Computed values

Calculations on Al₂IrNb [P4/mmm] with PET-OMAD-S (machine-learned potential) yield a modulus of rigidity (Hill average) of 88.68 GPa, a Young's modulus (Voigt–Reuss–Hill average) of 228.2 GPa, a C11 of 303.1 GPa, a C12 of 110.7 GPa, a C13 of 137.7 GPa and a C33 of 230.1 GPa.

With PET-OMat-S (machine-learned potential), we obtain for VTiO₃ [Pm-3m] (remark: not the ground state) a modulus of rigidity (Hill average) of 48.10 GPa, a Young's modulus (Voigt–Reuss–Hill average) of 133.5 GPa, a C11 of 258.8 GPa, a C12 of 159.5 GPa, a C13 of 175.1 GPa and a C33 of 240.8 GPa.